Computed values

Calculations on YLaAl2O6 in R-3 with GGA-PBEsol yield an elastic Debye temperature of 532.4 K.
Calculations on TiVCu in Cmmm with GGA-PBEsol yield an elastic Debye temperature of 310.9 K.
Calculations on In<sub>5</sub>P<sub>4</sub>Sb in Imm2 with MACE-MPA-0 (machine-learned potential) yield an elastic Debye temperature of 246.0 K.
With rev-vdW-DF2, we obtain for Ba<sub>2</sub>SrIn in P4/mmm an elastic Debye temperature of 134.4 K.
Calculations on Cd<sub>3</sub>MgSTe<sub>3</sub> in P3m1 with GGA-PBEsol yield an elastic Debye temperature of 169.2 K.
Calculations on TaWRe<sub>2</sub>P<sub>4</sub> in Fmm2 with GGA-PBEsol yield an elastic Debye temperature of 381.6 K.
Calculations on AgZrSe2 in P-3m1 with HISS yield an elastic Debye temperature of 229.0 K.
Calculations on ZrIrSi in Pnma with r²SCAN yield an elastic Debye temperature of 438.9 K.